Within SevenNet-l3i5 (machine-learned potential), C1 N2 Ni1 [Cmcm, orthorhombic] is found to have a cell volume V of 156.4 Å³ and a number of formula units Z of 4.

intermetallic Ni5TlGa2 [I4/mmm, tetragonal] was studied in DFT-r2SCAN, where its unit cell volume (32 atoms) equals 439.0 Å³.

Within DFT (LDA), the gallium aluminum antimonide Ga2AlSb3 [P3m1, trigonal] is found to have a cell volume of 337.4 Å³ and a number of atoms in the cell of 12.

the magnesium aluminum bromide MgAlBr6 [Fm-3m, cubic] was studied in MACE-MPA-0 (machine-learned potential), where its volume of the conventional unit cell (Z = 4) equals 1104 Å³.

Within DFT-r2SCAN, intermetallic W4Mo3 [I4/mmm, tetragonal] is found to have a conventional cell volume (Z = 2) of 221.3 Å³.

ordered Ba0.5Sr1.5Zn [P4mm, tetragonal] was studied in DFT (LDA), where its unit-cell volume equals 207.0 Å³ and its number of atoms in the cell equals 6.

Within DFT-PBEsol, Ge2 Ir3 Pt1 Si2 [Amm2, orthorhombic] is found to have a cell volume of 228.3 Å³ and a number of formula units Z of 2.

intermetallic IrPtZn6 [Fmmm, orthorhombic] was studied in DFT-r2SCAN, where its unit-cell volume (Z = 4) equals 449.0 Å³.

Cl1 Cs1 F1 [I4/mmm, tetragonal] was studied in DFT-HSE06, where its unit cell volume equals 356.6 Å³ and its number of formula units Z equals 4.

Within DFT-r2SCAN, Ag2 Bi1 O6 Te1 [R-3, rhombohedral] is found to have a cell volume (hexagonal axes) of 399.6 Å³ and a number of formula units Z of 3.

Within DFT-r2SCAN, La2ON [R-3m] is found to have a unit cell volume (hexagonal axes, Z = 3) of 213.4 Å³.

SrSiS3 [Pm-3m] was studied in DFT (LDA), where its volume of the conventional unit cell (5 atoms) equals 96.19 Å³ and its volume per atom equals 19.24 Å³.

Within PET-OMAD-S (machine-learned potential), O3 Te1 [R-3c, rhombohedral] is found to have a volume of the unit cell (hexagonal axes) of 293.4 Å³ and a number of formula units Z of 6.

the molybdenum tin arsenide MoSn3As6 [P21, monoclinic] was studied in r2SCAN+rVV10, where its cell volume (Z = 8) equals 1746 Å³.

AlB2 [P6/mmm] was studied in DFT-HSE06, where its unit cell volume (3 atoms) equals 25.35 Å³.

Within DFT-PBEsol, Be1 Se1 Te1 Zn1 [P3m1, trigonal] is found to have a cell volume V of 89.48 Å³ and a number of atoms in the cell of 4.

Within DFT-r2SCAN, intermetallic PdAu2In [P4/mmm, tetragonal] is found to have a cell volume V (4 atoms) of 69.79 Å³ and a volume per atom of 17.45 Å³.

intermetallic CeLi2In [P4/mmm, tetragonal] was studied in DFT-PBEsol, where its unit cell volume equals 81.19 Å³, its number of formula units Z equals 1 and its volume per atom equals 20.30 Å³.

Within WC, the lead tin oxide PbSnO3 [R-3, rhombohedral] (remark: doubtful: it relaxed to a cell whose proportions differ from the given one's by over 8%) is found to have a cell volume (hexagonal axes) of 470.5 Å³ and a number of formula units Z of 6.

Au1 I1 Te1 [P21/c, monoclinic] was studied in DFT-r2SCAN, where its unit cell volume equals 421.2 Å³ and its number of formula units Z equals 4.

Within TPSS, Ge2 O6 Sc1 Ta1 [Amm2, orthorhombic] is found to have a unit cell volume of 267.6 Å³ and a number of atoms in the cell of 20.

Within Stillinger-Weber (force field), Cd4 Hg4 S1 Se4 Te3 [Imm2, orthorhombic] is found to have a volume of the unit cell of 948.1 Å³, a number of formula units Z of 2 and a volume per atom of 29.63 Å³.

Within MACE-MPA-0 (machine-learned potential), intermetallic Hf5Mn4Cu [P4/mmm, tetragonal] is found to have a unit cell volume of 161.5 Å³ and a number of atoms in the cell of 10.

cubic ScN was studied in MS2, where its unit cell volume (8 atoms) equals 90.84 Å³ and its volume per atom equals 11.36 Å³.

Within r2SCAN+rVV10, the cesium bismuth telluride Cs3BiTe3 [C2/c, monoclinic] is found to have a conventional cell volume (Z = 8) of 2743 Å³ and a volume per atom of 48.98 Å³.

B11 ZrAg [P4/nmm, tetragonal] was studied in DFT-r2SCAN, where its volume of the conventional unit cell equals 80.02 Å³ and its number of atoms in the cell equals 4.

Within PW91, intermetallic CuPdNiIn [F-43m, cubic] is found to have a volume of the conventional unit cell of 237.1 Å³, a number of formula units Z of 4 and a volume per atom of 14.82 Å³.

Within rVV10, the gallium tin iodide Ga2SnI6 [R3, rhombohedral] is found to have a unit-cell volume (hexagonal axes, Z = 3) of 1083 Å³.

the magnesium iridium phosphide MgIrP2 [R3m, rhombohedral] was studied in MACE-MPA-0 (machine-learned potential) (remark: doubtful: it relaxed to a cell whose proportions differ from the given one's by over 8%), where its cell volume (hexagonal axes) equals 245.7 Å³, its number of atoms in the cell equals 12 and its volume per atom equals 20.47 Å³.

the lithium yttrium copper germanide Li2Y3CuGe3 [R3m, rhombohedral] was studied in DFT-r2SCAN, where its cell volume V (hexagonal axes, 27 atoms) equals 528.1 Å³.

the rubidium magnesium antimonide RbMgSb [P4/nmm, tetragonal] was studied in DFT-r2SCAN, where its cell volume V equals 205.1 Å³ and its number of formula units Z equals 2.

the actinium phosphide AcP [R-3m, rhombohedral] was studied in DFT-r2SCAN, where its cell volume (hexagonal axes) equals 1703 Å³ and its number of atoms in the cell equals 54.